DFT results

| crystal | space group | system | functional | lattice thermal conductivity along c at 300 K by the Boltzmann equation in r2SCAN [W/(m K)] |
|---|---|---|---|---|
| BaHfS₃ | Pnma, #62 | temperature: 300 | r2SCAN+rVV10 | 1.73 |